Compound & Space group & Case & Method & Elastic strain energy [meV/atom] & Direction-averaged in-plane stress σ$_{ip}$ (positive for tension) [GPa] \\
\hline
AlInO$_3$ & R3m, no. 160 & (0001) in-plane biaxial strain of -0.5% & rev-vdW-DF2 & 0.739 & -1.774 \\